DFT results

* tetragonal BaTiO3(110) covered by CaFe2O4-type SrY2O4(001): r2SCAN+rVV10 separation work 1.84 J/m², shortest distance across the interface 1.95 Å, interfacial dipole -0.526 eV
* C3H8ON2 (Fdd2): r2SCAN (remark: signs depend on the cell's orientation) nonlinear optical coefficient d31 1.20 pm/V, nonlinear optical coefficient d32 0.93 pm/V, nonlinear optical coefficient d33 0.74 pm/V
* ZnP2 (R3m): r2SCAN lattice parameter along the a axis 3.326 Å, c-axis length 14.91 Å, theoretical density 4.440 g/cm³, average nearest-neighbour interatomic distance 2.427 Å, shortest Zn–X distance (X in the first shell) 2.601 Å, distance from zinc to the furthest atom in its first coordination sphere 2.686 Å [experiment: ZnP2 (phase not stated): density = 3.51 g/cm³]
* BaRhAg2 (#160): PBEsol computed band-gap energy 0.00 eV
* lithium zinc nitride (LiZnN) (#216), neutral vacant N site (Va_N): r2SCAN net moment change per monovacancy (ΔM_vac) 0.00 μ_B
* K4NaPa3Se8 (R-3m): r2SCAN+rVV10 Fermi-level DOS projected onto Pa 6d orbitals (per eV per Pa atom) 0.50, Fermi-level DOS projected onto Pa 5f orbitals (per eV per Pa atom) 1.39, Fermi-level DOS projected onto Se 4p orbitals (per eV per Se atom) 0.042
* Na2RuO2Cl4 (#139): HSE06 computed band-gap energy 3.17 eV
* orthorhombic GeS(100) on cubic Tl2PtCl6(100): r2SCAN+rVV10 with HSE06 band edges band offset VBM(film) − VBM(substrate) 1.57 eV, band offset CBM(film) − CBM(substrate) 0.696 eV